Q: What does DFT (r2SCAN) give for ZnBa2O2I2 (C2/m, No. 12)?
A: The cell volume V (14 atoms) is 392.2 Å³ and the volume per atom is 28.02 Å³.

Q: What does DFT (r2SCAN) give for WTa2B2 (P4/mbm, No. 127)?
A: The unit-cell volume (10 atoms) is 121.6 Å³.